Computed values

zinc blende Ge₀.₅Si₀.₅, hole carriers by r2SCAN with spin–orbit coupling (remark: The undoped crystal's own electrons and holes change the coefficient by 10 μV/K or more up to 10¹⁹ per cm³ at 900 K, and the second set's often at heavier doping and lower temperature too. Those values hang on the gap, and on giving electrons and holes the same relaxation time. r2SCAN usually makes a gap too narrow. HSE06 gives these bands a gap of 1.04 eV) -> highest power factor over relaxation time (with a coefficient of at least 100 microvolt per K, 300 K) 9.4 ×10¹⁰ W/(m K² s)
La5ZnSe4 (I4/mmm) by r2SCAN+rVV10 -> elastic constant (C11) 98.6 GPa, elastic constant (C12) 88.0 GPa, elastic constant (C13) 20.6 GPa, elastic constant (C33) 155 GPa, elastic constant (C44) 19.1 GPa, elastic constant (C66) 72.7 GPa
tetragonal barium titanate (100) on top of tetragonal bismuth oxyiodide (001) by r2SCAN+rVV10 -> work of separation 0.416 J/m², shortest distance across 3.15 Å, interface dipole 0.842 eV
WVSe₂S₂ (No. 187) by r2SCAN+rVV10 -> rms displacement along one axis at 298 K (V) 0.080 Å, rms displacement along one axis at 298 K (W) 0.065 Å, rms displacement along one axis at 298 K (Se) 0.084 Å, rms displacement along one axis at 298 K (S) 0.076 Å
MnCuAsO₆ (No. 163) by r2SCAN+U -> volume 9 Å³ per atom
CaClI (No. 12) by vdW-DF2 -> formation energy -2.4 eV per atom
NbCrTe₅ (No. 11) by hybrid DFT (HSE06) -> calculated band gap 0.0 eV
AuYBa₂O₆ (No. 225) by r2SCAN shifted to the HSE06 gap -> refractive index at long wavelengths 2.23, electronic permittivity 4.96, refractive index at 589 nm 2.32, Abbe number 17, onset of direct absorption at 1 per μm 3.52 eV, calculated onset above band gap 0.13 eV
Zn₂Ag₂LaMg (No. 164) by AM05 -> density of states within about 0.2 eV of the Fermi level 0.683 states/eV per atom
Sc2Mn3Ru (C2/m) by r2SCAN with spin–orbit coupling -> magnetic anisotropy constant 0.59 MJ/m³, magnetic anisotropy energy 0.12 meV per magnetic atom, magnetic anisotropy field 5.0 T, magnetic hardness parameter 2.90, bound on the energy product 18 kJ/m³, spin magnetisation 0.30 T
C20H28N2O4 (P-1) by r2SCAN+rVV10 -> formation energy -0.2 eV per atom
PuURb₂Se₄ (No. 10) by r2SCAN+rVV10 -> spin polarisation of current 100 %
CoPtNiSi3 (Pmm2) by PBEsol+DMFT -> largest lasting moment of a d shell in the paramagnet 0.104 μB, largest instantaneous moment of a d shell 1.321 μB, mass enhancement of the quasiparticles 1.133
Mg4TeSe3 (R3m), Se vacancy, site 3a at 0 0 0.55, in the growth that favours it most by r2SCAN+rVV10 with HSE06 band edges (remark: further charges may be stable) -> formation energy with Fermi level in mid gap 1.71 eV
MgCd7Te8 (F-43m), interstitial Te by r2SCAN+rVV10 with HSE06 band edges -> unpaired electrons (charge +2) 0.00, unpaired electrons (charge +1) 1, unpaired electrons (charge 0) 0.00
YLiSiO₄(12-1) (No. 14), top layer Li, then O, O, 2 O, 2 O, O, O and LiY₂Si₂, from the bulk band edges by DFT (r2SCAN) -> surface electron affinity 0.9 eV
HoCoGe (Pnma) by DFT (r2SCAN) -> mean spins with what they induce (Co) 1.07 μB
In2AlMoO6 (R3), at 600 K by r2SCAN+U -> lattice thermal conductivity (a) 5.4 W/(m K), lattice thermal conductivity (b) 5.4 W/(m K), lattice thermal conductivity (c) 4.8 W/(m K)
Rb2BaP2O7 (R32) by r2SCAN shifted to the HSE06 gap -> refractive index at long wavelengths 1.54, electronic permittivity 2.38, refractive index at 589 nm 1.55, birefringence at long wavelengths 0.014, birefringence at 589 nm 0.014, Abbe number 72
SrAgSn (Imm2) by DFT (r2SCAN) -> formation energy -0.6 eV per atom
Sn₂AgMg (No. 123) by WC -> calculated band gap 0.0 eV
CdHgSeS(11-20) (No. 160) by r2SCAN+rVV10 -> surface ionization energy 5.8 eV
Ga₄PAs₂Sb (No. 82), -2% [110] uniaxial strain by LC-ωPBE -> lowest optical phonon at the zone centre (negative if imaginary) 89.56 cm⁻¹
alpha-magnesium pyrovanadate (No. 14), -3% strain along [010], no Poisson relaxation by r2SCAN+D3(BJ)-ATM -> energy relative to the unstrained cell 6.147 meV/atom, uniaxial stress, positive in tension -5.744 GPa